Task: estimate the DFT (r2SCAN) result for ZrPd2In2 in Pmmn, no. 59.
Answer: 5p orbital population per In atom (occupied states) 2.2 and centre of gravity of the occupied In 5p states with respect to the Fermi energy -2.72 eV

Q: What does DFT (r2SCAN) give for a small electron polaron in Tb3WO6(BO3) in P6_3, no. 173?
A: The trapping energy E_trap is 0.55 eV, the energy level below the conduction band minimum is 1.38 eV and the lattice distortion energy is 0.83 eV.

Task: estimate the DFT (r2SCAN) result for cubic zinc hexafluorozirconate.
Answer: CBM effective mass 25.00 m_e

Q: What does DFT (LDA) give for RbLiMg3O4 in Cm, no. 8 (remark: doubtful)?
A: The hole eff. mass (directional harmonic avg.) is 1.702 m_e.

Task: estimate the r²SCAN+U result for LiCaCoF6 in C2/c, no. 15 (remark: elastically unstable).
Answer: elastic tensor component C44 35.9 GPa, elastic tensor component C55 40.1 GPa, elastic tensor component C66 7.0 GPa, elastic tensor component C15 10.3 GPa, elastic tensor component C25 -5.7 GPa and elastic tensor component C35 -1.4 GPa

Task: estimate the hybrid DFT (HSE06) result for Mg2Al3MoS8 in R-3m, no. 166.
Answer: calculated bandgap 2.75 eV

Q: What does HISS give for Ta2Ge in I4/mmm, no. 139?
A: The calculated bandgap is 0.00 eV.
Experimentally, Ta2Ge (phase not stated) has a band gap of 0 eV (a metal, no gap).

Task: estimate the r²SCAN+DMFT at 600 K with a fixed double counting result for Fe8Al2Si in C2/m, no. 12.
Answer: change in resistivity ρ on lowering the assumed scattering rate from Γ to Γ/10 3 %, paramagnetic-state power factor at 600 K from dynamical mean-field theory 0.6 μW/(cm K²) and paramagnetic-state electron thermal conductivity at 600 K from dynamical mean-field theory 9.3 W/(m K)

Task: estimate the DFT (r2SCAN) result for YHfPt4Ga2 in P-6m2, no. 187 (remark: metallic, and in good metals electrons carry most of the heat).
Answer: electronic thermal conductivity κ_e at 300 K estimated using the Wiedemann-Franz law 33 W/(m K), Pugh's ductility index (B/G) 2.93, longitudinal sound velocity 4.14 km s⁻¹, transverse sound velocity 2.01 km s⁻¹, v_m 2.26 km s⁻¹, Debye temperature 257 K and minimum phonon thermal conductivity 0.66 W/(m K)

Task: estimate the DFT-PBEsol result for a lanthanum dopant on a uranium site (12-fold site) in U2Cu2As3O in P4/nmm, no. 129 (doped with 25% lanthanum).
Answer: electronic DOS in a window of about ±0.4 eV centered on the Fermi energy 1.051 states/eV per atom, spin polarisation near the Fermi level 79.26 %, total magnetization of the cell 5.883 Bohr magnetons and maximum atom-resolved spin moment 1.681 Bohr magnetons

Task: estimate the DFT (r2SCAN) result for CoRuP in Pnma, no. 62.
Answer: logarithmic derivative of the magnetic moment with respect to volume 1.32 and bulk modulus 253 GPa

Q: What does r²SCAN+rVV10 give for a chromium dopant on a bismuth site in bismuth oxyselenide (Bi2O2Se) in I4/mmm, no. 139 (1/10 substitution)?
A: The total magnetization of the cell is 3 Bohr magnetons.

Task: estimate the DFT (r2SCAN) result for HfTi2Ge in P4_2/n, no. 86.
Answer: G 68 GPa and tensile modulus 173 GPa

Task: estimate the hybrid DFT (HSE06) result for NpOS in P4/nmm, no. 129.
Answer: calculated bandgap 0.43 eV

Task: estimate the DFT (r2SCAN) result for scheelite-type strontium molybdate in I4_1/a, no. 88.
Answer: ΔH_f -2.77 eV per atom
When it is measured, the formation enthalpy is -1561.1 kJ/mol (298 K).

Task: estimate the r²SCAN+rVV10 with HSE06 band edges result for a Ba2ZrO4 (001)/tetragonal BaTiO3 (110) stack, lattice match 3.
Answer: VBO (Ba2ZrO4 relative to BaTiO3) 1.36 eV and CBO (Ba2ZrO4 relative to BaTiO3) 2.69 eV

Q: What does r²SCAN + SOC give for Ca4Hf4O11 in Pm, no. 6 (remark: The undoped crystal's own electrons and holes change the coefficient by 10 μV/K or more up to 10¹⁸ per cm³ at 900 K, and the second set's often at heavier doping and lower temperature too. Those values hang on the gap, and on giving electrons and holes the same relaxation time. r2SCAN usually makes a gap too narrow. HSE06 gives these bands a gap of 1.52 eV)?
A: The intrinsic electrical conductivity divided by the relaxation time at 600 K is 0.00055 ×10¹⁸ per Ω m s and the intrinsic electrical conductivity divided by the relaxation time at 900 K is 0.020 ×10¹⁸ per Ω m s.

Q: What does DFT (r2SCAN) give for RuIrGa2 in Fm-3m, no. 225?
A: The reflectance at 450 nm is 45 %, the reflectance at 550 nm is 40 %, the reflectance at 633 nm is 35 % and the reflectance at 650 nm is 33 %.

Task: estimate the hybrid DFT (HSE06) result for PZT 50/50 (Pb2ZrTiO6) in I4mm, no. 107.
Answer: calculated direct gap E_g^dir 3.86 eV

Task: estimate the r²SCAN+rVV10 result for NaScBr3 in P-1, no. 2.
Answer: CBM effective mass 14.00 m_e

Q: What does rVV10 give for Hf2ZrTiSe8 in C2/m, no. 12?
A: The ΔH_f is -1.23 eV per atom.

Task: estimate the DFT (r2SCAN) result for Rb2FeTe3O12 in R-3m, no. 166.
Answer: tellurium electric field gradient (V_zz) -22.7 ×10²¹ V/m² and EFG asymmetry parameter η at the Te site 0.27

Task: estimate the r²SCAN with HSE06 band edges result for an interstitial hydrogen atom in AgHg2AlS4 in I-42m, no. 121.
Answer: (1+/0) charge transition level above the VBM 1.56 eV and donor ionization energy (1+/0) 0.01 eV

Task: estimate the DFT-PBEsol result for Nb3Co4Zn in R-3m, no. 166.
Answer: electronic DOS in a window of about ±0.2 eV centered on the Fermi energy 0.826 states/eV per atom, spin polarisation near the Fermi level 4.31 %, polycrystalline shear modulus in the Voigt-Reuss-Hill approximation 38.23 GPa, E_VRH 108.0 GPa, single-crystal elastic constant C11 298.0 GPa and single-crystal elastic constant C12 168.3 GPa